DFT results

- Pd3PtCu4 in P4/mmm, P4/mmm order with 50% unlike pairs: vdW-DF-cx (remark: doubtful: it includes the strain energy of another functional's geometry) ΔE relative to the Im-3m configuration 3.206 meV per atom